Simulation summary

Cu₁₇In₂ [R-3m, no. 166], Cu and In on each other's sites, charge: 0; r2SCAN meta-GGA; antisite pair formation energy (nearby sites) 0.97 eV
Ac₂MgIrO₆ [P2₁/c, no. 14]; r2SCAN meta-GGA; Ac 6d electron count per atom (filled states) 1.1; barycentre of the filled part of the Ac 6d band referenced to the Fermi energy -4.33 eV; Ac 5f electron count per atom (filled states) 0.4; barycentre of the filled part of the Ac 5f band referenced to the Fermi energy -3.96 eV; Ir 5d electron count per atom (filled states) 6.6; barycentre of the filled part of the Ir 5d band referenced to the Fermi energy -3.65 eV
B₂Al₃As₅ [I-4m2, no. 119]; OFR2; computed band gap 0.7 eV
Ba₃CrHf₂O₉ [C2/m, no. 12]; HSE06 hybrid DFT; largest absolute integrated magnetization in any Cr atomic sphere 1.72 μ_B
YI₂Cl [C2/m, no. 12]; r2SCAN+rVV10; monolayer E_vac − E_VBM 6.96 eV; electron affinity of the monolayer 3.42 eV; monolayer thickness t (top to bottom atomic plane) 3.58 Å; monolayer strain on release from the crystal 0.2 %; basal spacing of the crystal 6.91 Å; closest atomic contact between neighboring layers 4.12 Å
Rb₂ZnF₆ [Fm-3m, no. 225], with the lattice vectors of Rb₂HgF₆; HSE06 hybrid DFT (remark: doubtful: the run may have ended in a false, metastable or unconverged electronic or spin state); softest optical mode frequency at q = 0 (negative if unstable) -365.8 cm-1
BiCu₃S₃ [P2₁2₁2₁, no. 19]; DFT-LDA (remark: it relaxed far from the starting structure); computed band gap 0.4 eV; vs measured: band gap = 1.2 eV (indirect, approximate, optical absorption)
CaAl₂Te₄ [P4/nbm, no. 125], Mg atom occupying an Al lattice site (Mg(Al)), 2d (0.75, 0.25, 0.5), growth limit minimizing the defect's ΔH_f; r2SCAN+rVV10 with HSE06 band edges (remark: further charges may be stable); energy of defect formation with the Fermi level at the gap centre 0.40 eV
HfOSe [P4/nmm, no. 129]; r2SCAN meta-GGA; ρ_calc 10.33 g/cm³; mean nearest-neighbour (NN) spacing 2.402 Å; a-axis length 3.619 Å; cell length c 6.713 Å; Se-site bond length averaged over the 13 nearest neighbours 3.009 Å
Ca₄As₂S [I-42d, no. 122]; r2SCAN meta-GGA; closest Ca–S contact distance 2.89 Å; closest Ca–As contact distance 2.91 Å
BaPtAl₂ [R-3m, no. 166]; r2SCAN meta-GGA; volume per atom 25 Å3/atom
Y₂CuO₄ [I4/mmm, no. 139]; r2SCAN meta-GGA; density of states effective mass for electrons 2.5 m_e; conduction band effective density of states N_c at 300 K 1e+20 cm^-3; gap to the next-higher conduction band in the same spin channel 4.38 eV; m_h* 0.48 m_e; DOS effective mass m*_DOS (holes) 2.7 m_e; effective density of states in the valence band at 300 K 1.1e+20 cm^-3
La2Yb2Te5 [Pnma]; r2SCAN+rVV10; ρ_calc 7.16 g/cm³; formation energy with respect to competing phases 59 meV/atom; E_coh per atom 4.63 eV/atom; D(E_F) 0.60 per eV per atom
KCuCrF6 [P21/c]; r2SCAN+U shifted to the HSE06 gap; refractive index in the long-wavelength limit 1.50; ε_inf 2.26; refractive index at 589 nm 1.52; long-wavelength refractive-index anisotropy 0.050; birefringence at 589 nm 0.056; Abbe's number 48
InGa3Sb4 [Pmm2], neutral Sb vacancy (next to 4 Ga), 32-atom cell, from the pure elements; r2SCAN meta-GGA (remark: doubtful: the cell's symmetry or starting geometry may have kept it from a lower structure); formation enthalpy 3.7 eV
Na₄Ni₃Sb₂O₁₀ [C2/m, no. 12]; HSE06 hybrid DFT; computed minimum direct band gap 3.79 eV; computed electronic band gap E_g with SOC included 3.77 eV
ScPd₃ [P6₃/mmc, no. 194]; r2SCAN meta-GGA; bare intraband plasma frequency ħω_p 3.64 eV; smallest eigenvalue of the unscreened plasma frequency tensor 3.40 eV; energy of the lowest plasmon mode 9.28 eV; opaque-surface solar absorptance α_sol 45 %; luminous transmittance of a 10 nm thick film 14 %; hyperbolic window width 0.00 eV
ZnAl₄As₄Se [R3m, no. 160]; r2SCAN meta-GGA; second-order elastic constant C13 36.97 GPa; second-order elastic constant C33 146.2 GPa; second-order elastic constant C44 36.66 GPa; Poisson's ratio (Voigt–Reuss–Hill average) 0.261; polycrystalline longitudinal elastic wave velocity v_l 5.671 km/s; transverse sound velocity v_t of the polycrystalline aggregate 3.226 km/s
Ba₃P₂Se₈ [P2₁/c, no. 14]; r2SCAN+rVV10; energy above the ground-state hull 7 meV/atom; E_coh per atom 4.03 eV/atom; ρ_calc 4.83 g/cm³
YHf₃N₄ [Cmmm, no. 65]; r2SCAN meta-GGA; bulk modulus B 252 GPa
Ca5Rh2Sn [I4/mcm]; r2SCAN meta-GGA; Rh 4d electron count per atom (filled states) 9.0; barycentre of the filled part of the Rh 4d band referenced to the Fermi energy -1.56 eV; Sn 5s electron count per atom (filled states) 1.7; barycentre of the filled part of the Sn 5s band referenced to the Fermi energy -6.92 eV; Sn 5p electron count per atom (filled states) 4.3; barycentre of the filled part of the Sn 5p band referenced to the Fermi energy -1.34 eV
CsHgAs3O6 [R3]; MACE-MPA-0 (machine-learned potential); bulk modulus B 23 GPa
Ba₃Ni [Cmcm, no. 63]; r2SCAN+rVV10; principal component of the electric field gradient at the nickel site -5.03 ×10²¹ V/m²; EFG asymmetry parameter η at the Ni site 0.41; unsigned quadrupole coupling constant (QCC) of Ni 19.7 MHz; max. NQR freq. (Ni) 10.1 MHz
Au₃In₂Sn₂ [C2/m, no. 12]; r2SCAN meta-GGA; Drude plasma energy ħΩ_p 6.14 eV; rms Fermi velocity ⟨v_F²⟩^(1/2) 9.32 ×10⁵ m/s; ρλ 12.9 ×10⁻¹⁶ Ω m²; minimum plasma energy ħω_p 5.89 eV; largest intraband plasma frequency 6.33 eV; ρ × λ (best axis) 12.0 ×10⁻¹⁶ Ω m²
V₂MnOs [Fm-3m, no. 225]; r2SCAN meta-GGA; ρ_calc 10.66 g/cm³; formation energy with respect to competing phases 18 meV/atom; E_coh per atom 5.48 eV/atom; D(E_F) 0.66 per eV per atom
dinitrogen oxide [Pnma, no. 62]; r2SCAN+D3(BJ); softest optical mode frequency at q = 0 (negative if unstable) 26.38 cm-1
kyawthuite (bismuth antimonate) [C2/c, no. 15], for T = 300 K; r2SCAN meta-GGA; lattice component of thermal conductivity (κ_l) 7.7 W/m-K; lattice thermal conductivity κ_l in the absence of isotopic disorder 7.8 W/m-K; phonon thermal conductivity for a grain size of 100 nm 5.0 W/m-K; lattice heat diffusivity 3.2 mm²/s; volumetric heat capacity at constant volume 2.43 MJ/(m³ K); specific-heat-weighted anharmonic phonon linewidth in percent of frequency 1.4
double perovskite LiPr₂IrO₆; r2SCAN meta-GGA; formation energy -2.5 eV/atom
Ca₂Pt₃Ge [R-3m, no. 166]; r2SCAN meta-GGA; Ca 3d partial density of states at the Fermi level per eV per Ca atom 0.31; Pt 5d partial density of states at the Fermi level per eV per Pt atom 0.26; Ge 4s partial density of states at the Fermi level per eV per Ge atom 0.091; Ge 4p partial density of states at the Fermi level per eV per Ge atom 0.40
K₃NpCl₆ [R-3, no. 148]; r2SCAN+rVV10; volume per atom 34 Å3/atom
BaInAlTe₄ [P4/nbm, no. 125]; DFT (PBEsol); hole effective mass (harmonic mean over directions) 0.735 m_e; G_Hill 12.46 GPa; aggregate Young's modulus Y (VRH) 31.63 GPa; second-order elastic constant C11 36.64 GPa; second-order elastic constant C12 14.43 GPa; second-order elastic constant C13 13.09 GPa
CaY₂Te₂Se₂ [P2/m, no. 10]; r2SCAN+rVV10; average frequency weighted by the Ca partial VDOS 167 cm-1; average frequency weighted by the Y partial VDOS 138 cm-1; average frequency weighted by the Te partial VDOS 100 cm-1; average frequency weighted by the Se partial VDOS 133 cm-1